Simulation summary

compound  method  remark  result
tetragonal barium orthostannate (001) grown on hexagonal cadmium sulfide (101̄0)  r2SCAN+rVV10  -  work of separation 0.680 J/m²; shortest distance across 2.21 Å; interface dipole -2.71 eV
Pnma Ca2Si(100) on P-3m1 ZrSe2(0001)  r2SCAN+rVV10  -  work of separation 1.05 J/m²; shortest distance across 2.86 Å
half-Heusler HoNiSb(110) grown on cubic TbNiSb(110)  r2SCAN+rVV10  -  work of separation 3.21 J/m²; shortest distance across 2.71 Å; interface dipole 0.11 eV
tungsten(110)/molybdenum mononitride (101̄1) stack  r2SCAN+rVV10  -  work of separation 5.09 J/m²; work of adhesion (at most twice the metal's surface energy) 5.09 J/m²; contact angle 72.5 degrees; spacing 1.99 Å
tetragonal magnesium silicon arsenide (101) grown on cubic germanium(110)  r2SCAN+rVV10  -  work of separation 1.37 J/m²; shortest distance across 2.38 Å; interface dipole -0.552 eV
tetragonal molybdenum disilicide (001) grown on hexagonal aluminum nitride (101̄0)  r2SCAN+rVV10  this method failed a lab check: work of separation  work of separation 2.60 J/m²
trigonal tin diselenide (0001) grown on orthorhombic germanium selenide (100)  r2SCAN+rVV10  -  work of separation 0.32 J/m²; shortest distance across 3.29 Å; interface dipole 0.65 eV
hexagonal Pt₂Si₃(0001) grown on hexagonal zinc(0001)  r2SCAN+rVV10  -  work of separation 1.88 J/m²; shortest distance across 2.54 Å; contact potential 0.112 eV
hexagonal LaCu₂(0001) grown on rhombohedral titanium(III) oxide (0001)  r2SCAN+rVV10  -  work of separation 1.95 J/m²; shortest distance across 2.38 Å; contact potential -0.778 eV
cubic cadmium telluride (110) grown on monoclinic magnesium tungstate (010)  r2SCAN+rVV10  -  work of separation 0.226 J/m²; shortest distance across 2.65 Å; interface dipole 0.0369 eV
tetragonal Ti₅Se₄(100) grown on orthorhombic AlGaN₂(010) [wurtzite (10-10)]  r2SCAN+rVV10  this method failed a lab check: work of separation  work of separation 0.779 J/m²
tetragonal lead titanate (100) grown on orthorhombic LaAsTe(001)  r2SCAN+rVV10  -  work of separation 1.39 J/m²; shortest distance across 2.52 Å; interface dipole -0.672 eV
Fm-3m Cu(111) on Fm-3m PbSe(111)  r2SCAN+rVV10  this method failed a lab check: work of separation  work of separation 0.69 J/m²
trigonal magnesium iodide (0001) grown on hexagonal cadmium sulfide (0001)A  r2SCAN+rVV10  -  work of separation 0.282 J/m²; shortest distance across 3.36 Å; interface dipole -0.595 eV
hexagonal LaCu₂(0001) grown on α-Co₂Si(101)  r2SCAN+rVV10  -  work of separation 3.60 J/m²; shortest distance across 2.36 Å; contact potential -0.67 eV
tetragonal Zr₅Te₄(110) grown on cubic strontium sulfide (100)  r2SCAN+rVV10  this method failed a lab check: work of separation  work of separation 0.517 J/m²